First-principles data

LS2 in #37, 600 K by DFT-r2SCAN -> median mean free path of heat carriers 21 nm, median heat-carrier speed 4.0 km/s, τ_median of heat-conducting phonons 4.0 ps
CsPr(SO4)2 in Pnna, at 300 K by DFT-r2SCAN -> median mean free path of heat carriers 8.9 nm, median heat-carrier speed 1.6 km/s, τ_median of heat-conducting phonons 5.3 ps
Ca2Bi2Se5 in P-3m1, at 300 K by r2SCAN+rVV10 -> median mean free path of heat carriers 23 nm, median heat-carrier speed 1.6 km/s, τ_median of heat-conducting phonons 13 ps
AlScY2O6 in #14, 300 K by DFT-r2SCAN -> median mean free path of heat carriers 58 nm, median heat-carrier speed 4.0 km/s, τ_median of heat-conducting phonons 10 ps
GaCaB3O7 in #67, 300 K by DFT-r2SCAN -> median mean free path of heat carriers 24 nm, median heat-carrier speed 4.8 km/s, τ_median of heat-conducting phonons 4.4 ps
monocalcium ferrite in #63, 600 K by r2SCAN+U -> median mean free path of heat carriers 7.5 nm, median heat-carrier speed 3.8 km/s, τ_median of heat-conducting phonons 1.8 ps
MgMnVP2O8F2 in #2, 300 K by r2SCAN+U -> median mean free path of heat carriers 11 nm, median heat-carrier speed 3.4 km/s, τ_median of heat-conducting phonons 3.5 ps
CuGaTe2 in R3m, at 300 K by r2SCAN+rVV10 -> median mean free path of heat carriers 95 nm, median heat-carrier speed 1.9 km/s, τ_median of heat-conducting phonons 54 ps
SnCuTb3S7 in #173, 300 K by DFT-r2SCAN -> median mean free path of heat carriers 23 nm, median heat-carrier speed 1.9 km/s, τ_median of heat-conducting phonons 12 ps
LaYO3 in P21/m, at 600 K by DFT-r2SCAN -> median mean free path of heat carriers 25 nm, median heat-carrier speed 2.9 km/s, τ_median of heat-conducting phonons 7.8 ps
NbO2I in Pnma, at 300 K by r2SCAN+rVV10 -> median mean free path of heat carriers 25 nm, median heat-carrier speed 2.3 km/s, τ_median of heat-conducting phonons 15 ps
GaBiSeO6 in #163, 600 K by DFT-r2SCAN -> median mean free path of heat carriers 6.9 nm, median heat-carrier speed 2.4 km/s, τ_median of heat-conducting phonons 3.5 ps
NiMgP2O7 in #2, 600 K by r2SCAN+U -> median mean free path of heat carriers 13 nm, median heat-carrier speed 3.7 km/s, τ_median of heat-conducting phonons 2.9 ps
PdGeSe3 in C2/m, at 600 K by r2SCAN+rVV10 -> median mean free path of heat carriers 16 nm, median heat-carrier speed 2.0 km/s, τ_median of heat-conducting phonons 6.8 ps
SnSrSi3O9 in #188, 600 K by DFT-r2SCAN -> median mean free path of heat carriers 16 nm, median heat-carrier speed 3.3 km/s, τ_median of heat-conducting phonons 4.2 ps
PdSe6Br2 in #2, 600 K by r2SCAN+rVV10 -> median mean free path of heat carriers 6.1 nm, median heat-carrier speed 1.6 km/s, τ_median of heat-conducting phonons 3.5 ps